Computed values

The (101̄4) facet of rhombohedral Ca₃As₂ (calcium arsenide) [R3̄c, No. 167] was studied in r2SCAN meta-GGA, where its surface energy per unit area equals 0.7 J/m².
The (112̄0) facet of hexagonal Y₄InSnC₂ (yttrium indium tin carbide) [P6̄m2, No. 187] (5.4 Å thick film) was studied in PET-OMAD-S (machine-learned potential), where its surface energy per unit area equals 1.2 J/m².
Within r2SCAN meta-GGA, the (112̄0) facet of trigonal K₂BaMnV₂O₈ [P3̄m1, No. 164] is found to have a surface energy per unit area of 0.6 J/m².
The (112) facet of tetragonal Sr₂Pt₃ZnGe₄ (strontium platinum zinc germanide) [P4̄m2, No. 115] (PtGe-terminated, with Sr₂PtZnGe₂ beneath) was studied in r2SCAN meta-GGA, where its surface energy per unit area equals 0.9 J/m².
Within r2SCAN+rVV10, the (001) facet of monoclinic KSbS₂ [C2/c, No. 15] (remark: perhaps lowered by a distortion) is found to have a surface energy per unit area of 0.3 J/m².
The (0001) facet of ilmenite-type ZnSnO₃ (18.7 Å thick film) was studied in DFT-LDA (remark: doubtful: it includes the strain energy of another functional's geometry), where its surface energy per unit area equals 0.6 J/m².
Within r2SCAN+rVV10, the (102) surface of MgCd2ZnTe4 [I-4] is found to have a surface energy per unit area of 0.4 J/m².
The (101̄1) facet of rhombohedral V₂WMo₂ intermetallic [R3̄m, No. 166] (3.6 Å thick film) was studied in DFT (PBEsol), where its surface energy per unit area equals 3.3 J/m².
The (100) facet of cubic Sc₂Pd intermetallic [Fd3̄m, No. 227] was studied in r2SCAN meta-GGA, where its surface energy per unit area equals 1.5 J/m².
Within r2SCAN meta-GGA, the (001) facet of orthorhombic Ca₃FeN₃ (calcium iron nitride) [Cmcm, No. 63] (12.4 Å thick film) (remark: doubtful: it includes the strain energy of another functional's geometry) is found to have a surface energy per unit area of 0.9 J/m².
The (10-10) surface of Na3SbTeSe3 [R3m] was studied in r2SCAN+rVV10, where its surface energy per unit area equals 0.4 J/m².
The (110) surface of chalcopyrite AgInSe2 [I-42d] (ending in AgInSe2 over AgInSe2) was studied in r2SCAN+rVV10, where its surface energy per unit area equals 0.5 J/m².
The (001) facet of monoclinic Cr(SO₄)F [C2/c, No. 15] (terminated by half a layer of Cr, with O beneath) was studied in r2SCAN+U, where its surface energy per unit area equals 1.1 J/m².
Within r2SCAN meta-GGA, the (101) surface of Nb2VC2 [C2/m] is found to have a surface energy per unit area of 2.4 J/m².
The (100) facet of tetragonal HfRuPtSi₂ (hafnium ruthenium platinum silicide) [I4̄m2, No. 119] (7.9 Å thick film) was studied in DFT-LDA (remark: doubtful: it includes the strain energy of another functional's geometry), where its surface energy per unit area equals 2.4 J/m².
The (001) surface of HfZrCoAs [P21/m] (14.0 Å film) was studied in HSE06 hybrid DFT (remark: doubtful: it includes the strain energy of another functional's geometry), where its surface energy per unit area equals 1.9 J/m².
The (112̄0) facet of rhombohedral Sc₂SiSe [R3̄m, No. 166] (7.6 Å thick film) was studied in PET-OMAD-S (machine-learned potential), where its surface energy per unit area equals 1.4 J/m².
The (100) facet of monoclinic Cu₃Zn₂TaO₆ (copper zinc tantalum oxide) [C2/m, No. 12] was studied in r2SCAN meta-GGA, where its surface energy per unit area equals 0.8 J/m².
Within r2SCAN meta-GGA, the (001) facet of monoclinic Sc₂FeSi₂ (scandium iron silicide) [C2/m, No. 12] (Sc-terminated, with Si beneath) is found to have a surface energy per unit area of 1.5 J/m².
The (100) facet of tetragonal MnCo₂Al₃ intermetallic [P4/mmm, No. 123] (terminated by half a layer of Al, with MnCo₂ beneath) was studied in r2SCAN meta-GGA, where its surface energy per unit area equals 2.5 J/m².
The (010) facet of monoclinic K₂NaCo(CN)₆ [P2₁/c, No. 14] (N-terminated, with CN and C beneath) was studied in r2SCAN meta-GGA, where its surface energy per unit area equals 0.3 J/m².
The (211) facet of aragonite CaCO₃ [Pnma, No. 62] was studied in r2SCAN+rVV10, where its surface energy per unit area equals 0.8 J/m². Measurements on CaCO3 (R-3c) find a surface energy of 0.23 J/m² (single crystal, 298 K).
The (001) surface of ScAg2Zn [Cmcm] (6.9 Å film) was studied in PET-OMat-S (machine-learned potential), where its surface energy per unit area equals 1.0 J/m².
Within r2SCAN meta-GGA, the (110) facet of tetragonal Cu₂BeGeS₄ [I4̄2m, No. 121] is found to have a surface energy per unit area of 0.7 J/m².
The (001) facet of tetragonal MgCoAlO₄ (magnesium cobalt aluminum oxide) [P4₁22, No. 91] (NSP calculation) was studied in r2SCAN meta-GGA, where its surface energy per unit area equals 1.5 J/m².
The (210) facet of rocksalt ScN (ScN-terminated, with ScN beneath) was studied in r2SCAN meta-GGA, where its surface energy per unit area equals 2.1 J/m².
Within HISS+SOC, the (010) facet of orthorhombic WNiAl intermetallic [Cmmm, No. 65] (14.7 Å thick film) (remark: doubtful: it includes the strain energy of another functional's geometry) is found to have a surface energy per unit area of 3.7 J/m².
Within r2SCAN+U+rVV10, the (310) facet of monoclinic FeBrCl₂ [C2/c, No. 15] is found to have a surface energy per unit area of 0.1 J/m².
The (210) surface of ZrNbP [Pnma] (ending in P over Zr) was studied in r2SCAN meta-GGA, where its surface energy per unit area equals 2.0 J/m².
Within r2SCAN meta-GGA, the (321) facet of cubic Ce₄Rh₁₂Si (cerium rhodium silicide) [Im3̄m, No. 229] is found to have a surface energy per unit area of 1.8 J/m².
The (001) facet of tetragonal CuGa₃As₂Se₂ [P4̄m2, No. 115] was studied in r2SCAN meta-GGA (remark: may be polar), where its surface energy per unit area equals 1.0 J/m².
Within HISS, the (110) facet of tetragonal Pt₃Ag₂ intermetallic [I4/mmm, No. 139] (5.9 Å thick film) (remark: doubtful: it includes the strain energy of another functional's geometry) is found to have a surface energy per unit area of 1.5 J/m².